compound; space group; system; method; remark; result
Ag2Al2GeO6; C2/m; holes; HSE06 + spin-orbit coupling; -; "absolute Seebeck coefficient S(T = 300 K) at doping level N = 1e+18 cm⁻³ 651 μV/K; absolute Seebeck coefficient S(T = 300 K) at doping level N = 1e+19 cm⁻³ 453 μV/K; absolute Seebeck coefficient S(T = 300 K) at doping level N = 1e+20 cm⁻³ 257 μV/K; absolute Seebeck coefficient S(T = 300 K) at doping level N = 1e+21 cm⁻³ 81 μV/K"
TaNiAs; Pnma; conduction electrons; HSE06 + spin-orbit coupling; -; "absolute Seebeck coefficient S(T = 300 K) at doping level N = 1e+18 cm⁻³ 33 μV/K; absolute Seebeck coefficient S(T = 300 K) at doping level N = 1e+19 cm⁻³ 27 μV/K; absolute Seebeck coefficient S(T = 300 K) at doping level N = 1e+20 cm⁻³ -31 μV/K; absolute Seebeck coefficient S(T = 300 K) at doping level N = 1e+21 cm⁻³ -40 μV/K"
MgPSeS2; C2/m; conduction electrons; HSE06 + spin-orbit coupling; -; "absolute Seebeck coefficient S(T = 300 K) at doping level N = 1e+18 cm⁻³ -538 μV/K; absolute Seebeck coefficient S(T = 300 K) at doping level N = 1e+19 cm⁻³ -342 μV/K; absolute Seebeck coefficient S(T = 300 K) at doping level N = 1e+20 cm⁻³ -162 μV/K; absolute Seebeck coefficient S(T = 300 K) at doping level N = 1e+21 cm⁻³ -44 μV/K"
gray As; R-3m; holes; HSE06 + spin-orbit coupling; -; "absolute Seebeck coefficient S(T = 300 K) at doping level N = 1e+18 cm⁻³ 9 μV/K; absolute Seebeck coefficient S(T = 300 K) at doping level N = 1e+19 cm⁻³ 9 μV/K; absolute Seebeck coefficient S(T = 300 K) at doping level N = 1e+20 cm⁻³ 8 μV/K; absolute Seebeck coefficient S(T = 300 K) at doping level N = 1e+21 cm⁻³ 9 μV/K"
CdC7H2O6·3H2O; P1; holes; r2SCAN + spin-orbit coupling; -; "absolute Seebeck coefficient S(T = 300 K) at doping level N = 1e+18 cm⁻³ 689 μV/K; absolute Seebeck coefficient S(T = 300 K) at doping level N = 1e+19 cm⁻³ 492 μV/K; absolute Seebeck coefficient S(T = 300 K) at doping level N = 1e+20 cm⁻³ 297 μV/K; absolute Seebeck coefficient S(T = 300 K) at doping level N = 1e+21 cm⁻³ 126 μV/K"
Ba2YInO5; Cmc21; conduction electrons; r2SCAN + spin-orbit coupling; -; "absolute Seebeck coefficient S(T = 300 K) at doping level N = 1e+18 cm⁻³ -381 μV/K; absolute Seebeck coefficient S(T = 300 K) at doping level N = 1e+19 cm⁻³ -193 μV/K; absolute Seebeck coefficient S(T = 300 K) at doping level N = 1e+20 cm⁻³ -60 μV/K"
SrZnSn; P63/mmc; holes; HSE06 + spin-orbit coupling; -; "absolute Seebeck coefficient S(T = 300 K) at doping level N = 1e+18 cm⁻³ -28 μV/K; absolute Seebeck coefficient S(T = 300 K) at doping level N = 1e+19 cm⁻³ -25 μV/K; absolute Seebeck coefficient S(T = 300 K) at doping level N = 1e+20 cm⁻³ 13 μV/K"
Sr3V2O8 (strontium orthovanadate); R-3m; conduction electrons; HSE06 + spin-orbit coupling; -; "absolute Seebeck coefficient S(T = 300 K) at doping level N = 1e+18 cm⁻³ -678 μV/K; absolute Seebeck coefficient S(T = 300 K) at doping level N = 1e+19 cm⁻³ -480 μV/K; absolute Seebeck coefficient S(T = 300 K) at doping level N = 1e+20 cm⁻³ -285 μV/K; absolute Seebeck coefficient S(T = 300 K) at doping level N = 1e+21 cm⁻³ -110 μV/K"
Al2Si4O10(O2); P-1; conduction electrons; r2SCAN + spin-orbit coupling; The electrons are so heavy that they may hop rather than move in bands, which the calculation assumes; "absolute Seebeck coefficient S(T = 300 K) at doping level N = 1e+18 cm⁻³ -694 μV/K; absolute Seebeck coefficient S(T = 300 K) at doping level N = 1e+19 cm⁻³ -496 μV/K; absolute Seebeck coefficient S(T = 300 K) at doping level N = 1e+20 cm⁻³ -299 μV/K; absolute Seebeck coefficient S(T = 300 K) at doping level N = 1e+21 cm⁻³ -107 μV/K"
BaIn2P2; P21/m; conduction electrons; HSE06 + spin-orbit coupling; -; "absolute Seebeck coefficient S(T = 300 K) at doping level N = 1e+18 cm⁻³ -397 μV/K; absolute Seebeck coefficient S(T = 300 K) at doping level N = 1e+19 cm⁻³ -205 μV/K; absolute Seebeck coefficient S(T = 300 K) at doping level N = 1e+20 cm⁻³ -61 μV/K"
Rb3(CO3)F; R-3c; conduction electrons; r2SCAN + spin-orbit coupling; -; "absolute Seebeck coefficient S(T = 300 K) at doping level N = 1e+18 cm⁻³ -410 μV/K; absolute Seebeck coefficient S(T = 300 K) at doping level N = 1e+19 cm⁻³ -218 μV/K; absolute Seebeck coefficient S(T = 300 K) at doping level N = 1e+20 cm⁻³ -71 μV/K"
Na3AgS2; Ibam; conduction electrons; r2SCAN + spin-orbit coupling; -; "absolute Seebeck coefficient S(T = 300 K) at doping level N = 1e+18 cm⁻³ -381 μV/K; absolute Seebeck coefficient S(T = 300 K) at doping level N = 1e+19 cm⁻³ -193 μV/K; absolute Seebeck coefficient S(T = 300 K) at doping level N = 1e+20 cm⁻³ -59 μV/K"
Zn2InPN4; Pmn21; electrons; HSE06 + spin-orbit coupling; -; "absolute Seebeck coefficient S(T = 300 K) at doping level N = 1e+18 cm⁻³ -334 μV/K; absolute Seebeck coefficient S(T = 300 K) at doping level N = 1e+19 cm⁻³ -152 μV/K; absolute Seebeck coefficient S(T = 300 K) at doping level N = 1e+20 cm⁻³ -42 μV/K"
BiSbTe2S; R3m; holes; r2SCAN + spin-orbit coupling; The undoped crystal's own electrons and holes change the coefficient by 10 μV/K or more up to 10¹⁸ per cm³ at 300 K, up to 10¹⁹ at 600 K and up to 10²⁰ at 900 K, and the second set's often at heavier doping and lower temperature too. Those values hang on the gap, and on giving electrons and holes the same relaxation time. r2SCAN usually makes a gap too narrow. HSE06 gives these bands a gap of 0.05 eV; "absolute Seebeck coefficient S(T = 300 K) at doping level N = 1e+19 cm⁻³ 159 μV/K; absolute Seebeck coefficient S(T = 300 K) at doping level N = 1e+20 cm⁻³ 124 μV/K; absolute Seebeck coefficient S(T = 300 K) at doping level N = 1e+21 cm⁻³ 47 μV/K"
Ga5As3S3; Pmm2; conduction electrons; HSE06 + spin-orbit coupling; -; "absolute Seebeck coefficient S(T = 300 K) at doping level N = 1e+18 cm⁻³ -270 μV/K; absolute Seebeck coefficient S(T = 300 K) at doping level N = 1e+19 cm⁻³ -115 μV/K; absolute Seebeck coefficient S(T = 300 K) at doping level N = 1e+20 cm⁻³ -50 μV/K"
SnTa3S6; P63/mcm; holes; HSE06 + spin-orbit coupling; -; "absolute Seebeck coefficient S(T = 300 K) at doping level N = 1e+18 cm⁻³ 10 μV/K; absolute Seebeck coefficient S(T = 300 K) at doping level N = 1e+19 cm⁻³ 10 μV/K; absolute Seebeck coefficient S(T = 300 K) at doping level N = 1e+20 cm⁻³ 10 μV/K; absolute Seebeck coefficient S(T = 300 K) at doping level N = 1e+21 cm⁻³ 8 μV/K"